First-principles data

Ti2MnNiN4 (Pmmn); r²SCAN; energy of formation -1.07 eV per atom
ZrSb3 (P21/m); r2SCAN+D4; exfoliation energy 26.6 meV/Å²; exfoliation energy without the dispersion term 10.8 meV/Å²
InAgSeTe (R3m), +1.2% biaxial strain in the (0001) plane; TM; density of states within about 0.2 eV of the Fermi level 0.254 states/eV per atom; energy relative to the unstrained cell 1.872 meV/atom; mean in-plane stress, positive in tension 0.832 GPa
Cu3NbSe2S2 (Cmm2), at 600 K; r²SCAN; frequency below which heat is carried in 100 nm grains (50%) 46 cm-1; frequency below which heat is carried in 100 nm grains (90%) 69 cm-1
Al3Mg4 (P6_3/m); r²SCAN; unscreened plasma energy of free electrons 6.82 eV; least unscreened plasma energy over polarisations 6.75 eV; lowest plasmon 13.02 eV; plasmonic quality −ε1/ε2 at 633 nm 2.3; sunlight absorbed by an opaque piece 11 %; daylight through a 10 nm film 15 %
Ru2MnW (Fm-3m); r²SCAN; calculated band gap 0.00 eV
Ga2EuBr8 (C2/m); r2SCAN+rVV10; energy above hull 8 meV/atom; cohesive energy 3.14 eV/atom; density 4.17 g/cm³
Ni9CaSr2 (R-3m); r2SCAN with spin–orbit coupling; spin magnetisation 0.20 T